Simulation summary

With DFT (r2SCAN), we obtain for trigonal Eu3Ir2H12 in P-3m1 a total spin magnetic moment with spin-orbit coupling of 20.94 μB per formula unit.

With DFT (r2SCAN), we obtain for tetragonal LaIr2Sb2 in P4/nmm a total spin magnetic moment with spin-orbit coupling of 0.33 μB per formula unit.

Calculations on tetragonal Ni12GaSn3 in P4/mmm with DFT (r2SCAN) yield a total spin magnetic moment with spin-orbit coupling of 1.14 μB per formula unit.

Calculations on tetragonal TiTaMn2Rh2Al2 in P-4m2 with DFT (r2SCAN) yield a total spin magnetic moment with spin-orbit coupling of 1.00 μB per formula unit.